Computed values

Formula; Space group; Functional; Result; measured
CaHI (calcium hydride iodide); P4/nmm, no. 129; r2SCAN+rVV10; "shear modulus 17.3 GPa; elastic modulus 42.1 GPa; ν 0.21; theoretical density 3.97 g/cm³; bulk modulus (K) 21.0 GPa; universal anisotropy factor AU 1.6"; density 3.65 g/cm³ (PbClF type, 298 K)
HfMgN2; Pnma, no. 62; r2SCAN meta-GGA; "shear modulus 81.7 GPa; elastic modulus 211 GPa; ν 0.29; theoretical density 7.38 g/cm³; bulk modulus (K) 164 GPa; universal anisotropy factor AU 2.2"; -
Y2ScZr3N6; C2/m; r2SCAN meta-GGA; "shear modulus 159 GPa; elastic modulus 385 GPa; ν 0.21; theoretical density 6.33 g/cm³; bulk modulus (K) 221 GPa; universal anisotropy factor AU 0.03"; -
Mg5Pd6Zr; Immm, no. 71; r2SCAN meta-GGA; "shear modulus 32.4 GPa; elastic modulus 88.3 GPa; ν 0.36; theoretical density 7.21 g/cm³; bulk modulus (K) 108 GPa; universal anisotropy factor AU 2.6"; -
Ca2Nb2O7; P-1; r2SCAN meta-GGA; "shear modulus 33.9 GPa; elastic modulus 89.7 GPa; ν 0.32; theoretical density 3.86 g/cm³; bulk modulus (K) 83.5 GPa; universal anisotropy factor AU 1.1"; Ca2Nb2O7 (phase not stated): density 4.496 g/cm³ (from XRD lattice parameters)
AlAuCaMg; Cmc2_1, no. 36; r2SCAN meta-GGA; "shear modulus 30.6 GPa; elastic modulus 77.9 GPa; ν 0.27; theoretical density 5.48 g/cm³; bulk modulus (K) 56.4 GPa; universal anisotropy factor AU 0.67"; -
HfLi2O6Te; R3, no. 146; r2SCAN meta-GGA; "shear modulus 104 GPa; elastic modulus 249 GPa; ν 0.20; theoretical density 6.52 g/cm³; bulk modulus (K) 138 GPa; universal anisotropy factor AU 0.52"; -
CuIn3Y4; P4/mmm, no. 123; r2SCAN meta-GGA; "shear modulus 32.5 GPa; elastic modulus 83.6 GPa; ν 0.29; theoretical density 6.32 g/cm³; bulk modulus (K) 64.9 GPa; universal anisotropy factor AU 0.95"; -
Hg2K4PoSe; I4_1/amd, no. 141; r2SCAN+rVV10; "shear modulus 12 GPa; elastic modulus 30 GPa"; -
YN; P63/mmc; r2SCAN+rVV10; "shear modulus 55 GPa; elastic modulus 145 GPa"; -
GeSiTi; C2/c, no. 15; r2SCAN meta-GGA; "shear modulus 105 GPa; elastic modulus 251 GPa"; -
CaNi5Zn7; Imm2, no. 44; r2SCAN meta-GGA; "shear modulus 53.0 GPa; elastic modulus 139 GPa; ν 0.31; theoretical density 7.48 g/cm³; bulk modulus (K) 121 GPa; universal anisotropy factor AU 0.76"; -
Au2BaMg4; P4_2/mnm, no. 136; r2SCAN meta-GGA; "shear modulus 22.6 GPa; elastic modulus 58.9 GPa; ν 0.30; theoretical density 6.23 g/cm³; bulk modulus (K) 50.0 GPa; universal anisotropy factor AU 0.68"; -
AuCs4Cu3S12Si4; C2, no. 5; r2SCAN+rVV10; "shear modulus 7 GPa; elastic modulus 17 GPa"; -
Ca3GaN3; C2/m; r2SCAN meta-GGA; "shear modulus 48 GPa; elastic modulus 123 GPa"; -
CaY3O2N2; P4/mmm; r2SCAN meta-GGA; "shear modulus 113 GPa; elastic modulus 273 GPa"; -
AgZrF6; P-1; r2SCAN meta-GGA; "shear modulus 12.0 GPa; elastic modulus 28.0 GPa; ν 0.17; theoretical density 4.20 g/cm³; bulk modulus (K) 9.9 GPa; universal anisotropy factor AU 8.2"; -
AgAuLa2; Pmc2_1, no. 26; r2SCAN meta-GGA; "shear modulus 16.8 GPa; elastic modulus 46.3 GPa; ν 0.38; theoretical density 8.61 g/cm³; bulk modulus (K) 61.7 GPa; universal anisotropy factor AU 0.41"; -
Ba3BiIr; Cmcm, no. 63; r2SCAN+rVV10; "shear modulus 13 GPa; elastic modulus 33 GPa"; -
Cu4P10Si; R3m, no. 160; r2SCAN meta-GGA; "shear modulus 63.8 GPa; elastic modulus 153 GPa; ν 0.20; theoretical density 3.94 g/cm³; bulk modulus (K) 86.0 GPa; universal anisotropy factor AU 0.46"; -
Ga7MnPt8Sn8; F-43m, no. 216; r2SCAN meta-GGA; "shear modulus 26 GPa; elastic modulus 74 GPa"; -
Na3Sr3GaP4; P63mc; r2SCAN+rVV10; "shear modulus 26.6 GPa; elastic modulus 65.8 GPa; ν 0.24; theoretical density 3.14 g/cm³; bulk modulus (K) 41.8 GPa; universal anisotropy factor AU 0.04"; -
AuO2Sr; C2/m, no. 12; r2SCAN meta-GGA; "shear modulus 34.8 GPa; elastic modulus 92.8 GPa; ν 0.33; theoretical density 8.31 g/cm³; bulk modulus (K) 91.5 GPa; universal anisotropy factor AU 1.2"; -
As2Ir2La; P4/nmm, no. 129; r2SCAN meta-GGA; "shear modulus 66.3 GPa; elastic modulus 175 GPa; ν 0.32; theoretical density 12 g/cm³; bulk modulus (K) 164 GPa; universal anisotropy factor AU 0.09"; -